First-principles data

| Formula | Symmetry | observed | Functional | Result |
|---|---|---|---|---|
| scandium niobium hydride ScNbH4 | #123 | - | DFT-r2SCAN | distance to the convex hull 18 meV/atom; E_coh 3.81 eV per atom; D(EF) 0.27 per eV per atom; bare electronic specific heat coefficient γ 3.84 mJ/(mol K²); theoretical density 4.72 g/cc |
| Ag4PoSe | #38 | - | DFT-r2SCAN | distance to the convex hull 43 meV/atom; E_coh 2.72 eV per atom; D(EF) 0.013 per eV per atom; bare electronic specific heat coefficient γ 0.18 mJ/(mol K²); theoretical density 8.50 g/cc; ΔHf (incl. SOC) 0.002 eV per atom |
| copper indium telluride (CuInTe2) | #31 | CuInTe2 (I-42d): cohesive energy = 2.78 eV per atom (mass spectrometry), formation enthalpy = -0.2775 eV/atom; CuInTe2 (chalcopyrite, I-42d): density = 6.1 g/cm³ | r2SCAN+rVV10 | distance to the convex hull 49 meV/atom; E_coh 3.23 eV per atom; D(EF) 0.007 per eV per atom; bare electronic specific heat coefficient γ 0.064 mJ/(mol K²); theoretical density 6.02 g/cc; ΔHf (incl. SOC) -0.278 eV per atom |
| Sc2ZnGa | Fm-3m | - | DFT-r2SCAN | distance to the convex hull 2 meV/atom; E_coh 3.65 eV per atom; D(EF) 0.65 per eV per atom; bare electronic specific heat coefficient γ 6.16 mJ/(mol K²); theoretical density 5.06 g/cc |
| Rb2Te2Se3 | #12 | - | r2SCAN+rVV10 | distance to the convex hull 91 meV/atom; E_coh 2.75 eV per atom; D(EF) 0.29 per eV per atom; bare electronic specific heat coefficient γ 4.76 mJ/(mol K²); theoretical density 4.39 g/cc; ΔHf (incl. SOC) -0.639 eV per atom |
| scandium zinc silicide Sc3Zn2Si3 | #63 | - | DFT-r2SCAN | distance to the convex hull 56 meV/atom; E_coh 4.24 eV per atom; D(EF) 0.49 per eV per atom; bare electronic specific heat coefficient γ 9.12 mJ/(mol K²); theoretical density 4.29 g/cc |
| strontium rhodium silver carbide Sr2RhAgC | #123 | - | DFT-r2SCAN | distance to the convex hull 81 meV/atom; E_coh 4.09 eV per atom; D(EF) 0.32 per eV per atom; bare electronic specific heat coefficient γ 3.80 mJ/(mol K²); theoretical density 5.65 g/cc |
| Ba-Pt-Cu compound Ba2Pt5Cu5 | #47 | - | DFT-r2SCAN | distance to the convex hull 0.0 meV/atom; E_coh 4.83 eV per atom; D(EF) 0.29 per eV per atom; bare electronic specific heat coefficient γ 8.2 mJ/(mol K²); theoretical density 12.25 g/cc; ΔHf (incl. SOC) -0.477 eV per atom |